Calculated properties

[r2SCAN] OV3(40-1) surface (space group C2/m, monoclinic): work function Φ = 2.97 eV
[r2SCAN] BaGa2H2(10-11) surface (space group P-3m1, trigonal), H-terminated, with H beneath: work function Φ = 3.53 eV
[TM] ZrS (zirconium monosulfide), thin (100)-oriented layer, thickness of about 9 Å, with substitution of the outermost S by O: work function Φ = 3.26 eV
[r2SCAN] CoIn3(100) surface (space group P42/mnm, tetragonal), terminated by 2 In, with CoIn2 beneath: work function Φ = 4.35 eV
[r2SCAN] ScFe4Al (space group F-43m), (110) surface, ending in ScFe2Al over 2 Fe: work function Φ = 3.73 eV
[r2SCAN] BiS4Sc6(100) surface (space group Cmcm, orthorhombic), BiS4Sc6-terminated, with BiS4Sc6 beneath: work function Φ = 3.08 eV
[r2SCAN] Pb3Zr5(0001) surface (space group P63/mcm, hexagonal): work function Φ = 3.32 eV
[PBEsol] BMoNb(101) surface (space group Cmcm, orthorhombic): work function Φ = 4.57 eV
[r2SCAN] Si6Tc7U4(110) surface (space group Im-3m, cubic), U2TcSi2-terminated, with 2 Tc beneath: work function Φ = 3.41 eV
[r2SCAN] Nb6OsPd(321) surface (space group Pm-3, cubic): work function Φ = 3.85 eV
[r2SCAN] C2SiZr4(10-12) surface (space group P63/mmc, hexagonal): work function Φ = 3.14 eV
[HSE06] CuTa5W4(110) surface (space group P4/mmm, tetragonal), 4.5 Å thick film: work function Φ = 4.70 eV
[r2SCAN] Al11Cr4(100) surface (space group P-1, triclinic), Al-terminated, with Al and 2 Al beneath: work function Φ = 4.22 eV
[r2SCAN] FeRh4Ge2 (space group R-3m), (0001) surface, ending in Rh over Ge: work function Φ = 4.31 eV
[r2SCAN] TiMoAl6 (space group P4/mmm), (112) surface: work function Φ = 4.36 eV
[HSE06] La2PdCuGe2 (space group P-6m2), (11-20) surface, 4.3 Å film: work function Φ = 3.87 eV